First-principles data

Calculations on L10 AuCu in #123 with r²SCAN+rVV10 yield a volume of the conventional unit cell of 28.60 Å³ and a number of atoms in the cell of 2.

Calculations on Ta2NbCo9 in R-3m with r2SCAN yield a volume of the conventional unit cell (hexagonal axes) of 427.0 Å³ and a number of formula units Z of 3.

Calculations on GaNi2Mo in #123 with PBEsol yield a volume of the conventional unit cell of 49.02 Å³ and a number of atoms in the cell of 4.

With rVV10, we obtain for ZnSnSeTe in #160 a volume of the conventional unit cell (hexagonal axes, Z = 3) of 355.8 Å³.

With PBEsol, we obtain for Pb4SSe2Te in P4mm a volume of the conventional unit cell of 234.3 Å³, a number of formula units Z of 1 and a volume per atom of 29.28 Å³.

Calculations on SmHgW2O8 in P-1 with r²SCAN+rVV10 yield a volume of the conventional unit cell of 420.7 Å³, a number of formula units Z of 2 and a volume per atom of 17.53 Å³.

With rev-vdW-DF2, we obtain for ZrSnPtSe6 in P3m1 a volume of the conventional unit cell (Z = 1) of 216.4 Å³.

With PET-MAD-S 1.6 (machine-learned potential), we obtain for TaVP2 in #44 a volume of the conventional unit cell of 116.3 Å³ and a number of atoms in the cell of 8.

Calculations on MgAs4S8 in #2 with r²SCAN+D3(BJ) yield a volume of the conventional unit cell (13 atoms) of 292.2 Å³.

Calculations on Mg4SeTe3 in I-42m with r2SCAN yield a volume of the conventional unit cell of 506.5 Å³ and a number of atoms in the cell of 16.

With r2SCAN, we obtain for Ga8S8TeSe3 in Pmm2 a volume of the conventional unit cell of 503.1 Å³, a number of atoms in the cell of 20 and a volume per atom of 25.15 Å³.

With HSE06, we obtain for wurtzite CdO in P63mc a volume of the conventional unit cell of 65.24 Å³, a number of atoms in the cell of 4 and a volume per atom of 16.31 Å³.

Calculations on Ge5C in #119 with MACE-MPA-0 (machine-learned potential) yield a volume of the conventional unit cell (Z = 2) of 225.9 Å³ and a volume per atom of 18.82 Å³.

With r²SCAN+rVV10, we obtain for Ge3P4 in #227 a volume of the conventional unit cell (Z = 8) of 1069 Å³.

With PBEsol, we obtain for gallium niobate in #65 a volume of the conventional unit cell of 130.7 Å³ and a number of atoms in the cell of 12.

Calculations on TiZr8Y7N16 in #2 with r2SCAN yield a volume of the conventional unit cell of 412.8 Å³ and a number of formula units Z of 1.